According to r2SCAN+rVV10, P63/mmc Ta2AlC(0001) on top of I4mm BaSrTi2O6(100) [perovskite (110)] (remark: this method failed a lab check: work of separation) has a work of interfacial separation of 2.23 J/m².

According to r2SCAN+rVV10, I41/amd Sn(100) on I4/mmm TiAl3(001), fit 3 has a work of interfacial separation of 2.38 J/m², a shortest interatomic distance across the interface of 2.75 Å and a work function of Sn minus that of TiAl3 of -0.241 eV.

According to r2SCAN+rVV10, R-3 CaSnO3(0001) on C2/c SrGa4O7(100) has a work of interfacial separation of 2.25 J/m², a shortest interatomic distance across the interface of 1.85 Å and a potential step due to the interface dipole of -3.81 eV.

According to r2SCAN+rVV10, Pmmn CuTe(001) on top of P63/mmc Pm(0001) has a work of interfacial separation of 2.05 J/m², a shortest interatomic distance across the interface of 3.11 Å and a work function of CuTe minus that of Pm of 1.33 eV.

According to r2SCAN+rVV10, Fm-3m SrF2(111) on top of P63mc CdS(10-10) has a work of interfacial separation of 0.549 J/m², a shortest interatomic distance across the interface of 2.35 Å and a potential step due to the interface dipole of -0.814 eV.

According to r2SCAN+rVV10, I-42m Zr3GeO8(001) on top of C2/c BiVO4(010) has a work of interfacial separation of 2.11 J/m², a shortest interatomic distance across the interface of 2.21 Å and a potential step due to the interface dipole of -0.15 eV.

According to r2SCAN+rVV10, Pm-3n Nb3Te(110) on top of P-4m2 Si3Ge(112) [diamond structure (110)] (remark: this method failed a lab check: work of separation) has a work of interfacial separation of 4.60 J/m².

At the r2SCAN+rVV10 level, R-3m Sb(0001) on Fd-3m LaPt2(111) shows a work of interfacial separation of 1.61 J/m², a shortest interatomic distance across the interface of 2.63 Å and a work function of Sb minus that of LaPt2 of 1.67 eV.

According to r2SCAN+rVV10, P4/mmm MnIr(110) on top of C2/c LuNbO4(010) (remark: this method failed a lab check: work of separation) has a work of interfacial separation of 1.62 J/m².

At the r2SCAN+rVV10 level, P-3m1 SrMg2Bi2(10-11) on top of I-42d CuGaTe2(103) shows a work of interfacial separation of 0.54 J/m², a shortest interatomic distance across the interface of 2.71 Å and a potential step due to the interface dipole of -1.66 eV.

According to r2SCAN+rVV10, Cmcm ScSi(001) on R-3c AlF3(0001), fit 3 (remark: this method failed a lab check: work of separation) has a work of interfacial separation of 1.11 J/m².

At the r2SCAN+rVV10 level, F-43m GaAs(110) on Fm-3m MgSe(100) shows a work of interfacial separation of 0.52 J/m², a shortest interatomic distance across the interface of 2.68 Å and a potential step due to the interface dipole of 0.96 eV.

According to r2SCAN+rVV10, P63/mmc K3P(0001) on top of P4/mmm K2PtCl4(001) has a work of interfacial separation of 0.592 J/m², a shortest interatomic distance across the interface of 2.92 Å and a potential step due to the interface dipole of 0.351 eV.

At the r2SCAN+rVV10 level, P63/mmc Hf(0001) on top of P63/mmc Sc2O2S(0001) (remark: this method failed a lab check: work of separation) shows a work of interfacial separation of 1.79 J/m².

At the r2SCAN+rVV10 level, P63/mmc BN(0001) on top of F-43m CdSe(110) shows a work of interfacial separation of 0.23 J/m², a shortest interatomic distance across the interface of 3.41 Å and a potential step due to the interface dipole of -0.22 eV.

At the r2SCAN+rVV10 level, Fd-3m Si(110) on top of I-42d CuAlS2(110), lattice match 2 shows a work of separation (WoS) of 2.05 J/m² and a shortest interatomic distance across the interface of 2.24 Å.